{"compound": "MoNi", "space_group": "Pmma", "system": "in the unit cell of MoPt", "method": "EAM (force field)", "minimum optical phonon frequency ω_min at the Γ point (imaginary modes negative) [cm^-1]": 52.61}
{"compound": "Eu2Bi3", "space_group": "Immm", "method": "r²SCAN", "minimum optical phonon frequency ω_min at the Γ point (imaginary modes negative) [cm^-1]": 37.07}